DFT results

crystal, space group, method, vib. entropy (50 K) [J/(mol K)], vib. entropy (100 K) [J/(mol K)], vib. entropy (200 K) [J/(mol K)], vib. entropy (298 K) [J/(mol K)], vib. entropy (600 K) [J/(mol K)], vib. entropy (1000 K) [J/(mol K)]
olivine-type LiScSiO4, -, r2SCAN, 2.8, 17.5, 62.3, 104.3, 202.3, 284.9
olivine-type Mg2SiS4, -, r2SCAN, 9.1, 40.6, 111.3, 167.3, 279.3, 366.1
MnInCr4Se8, F-43m, r2SCAN, 49, 161, 349, 476, 713, 889
tetragonal LiAlTe2, I-42d, r2SCAN+rVV10, 24.8, 55.2, 103.6, 138.0, 204.4, 254.4
cubic CuCo4GaSe8, F-43m, r2SCAN, 28, 118, 288, 412, 645, 822
MoN2, P-6m2, r2SCAN, 0.6, 3.6, 16.2, 30.9, 69.6, 104.1
monoclinic Fe(PO4)F, C2/c, r2SCAN+U, 9.1, 32.9, 85.4, 130.9, 230.3, 312.9
triclinic Ba2Co(AsO4)2, P-1, r2SCAN+U, 34, 100, 220, 311, 504, 662
monoclinic Ba2B2O5, P21/c, r2SCAN, 23.4, 67.5, 142.2, 198.0, 318.6, 423.0
diaboleite (Pb2Cu(OH)4Cl2), -, r2SCAN+rVV10, 43, 109, 218, 302, 477, 619
Cu2MnTe2, F-43m, r2SCAN, 35.5, 89.5, 164.5, 212.0, 297.5, 361.0
orthorhombic LaPdGe2, Cmcm, r2SCAN, 20.4, 60.4, 118.4, 156.0, 224.4, 275.2